First-principles data

| Formula | Space group | System | Theory | Result |
|---|---|---|---|---|
| Hg₉Sc₂Ge₄F₂₄ | P-1, #2 | wavelength: 633, thickness: 10 | r2SCAN+D4 | redness a* -3; yellowness b* 5; chroma C* 6; share of sunlight that a flat surface absorbs 44 %; transmittance of daylight through a film 10 nm thick 78 %; width of the hyperbolic range of photon energy 1.94 eV |
| Sr₇LaTa₆V₂O₂₄ | R32, #155 | wavelength: 555, thickness: 200 | r²SCAN | redness a* 24; yellowness b* 26; chroma C* 35; share of sunlight that a flat surface absorbs 68 %; transmittance of daylight through a film 200 nm thick 6 %; width of the hyperbolic range of photon energy 0.00 eV |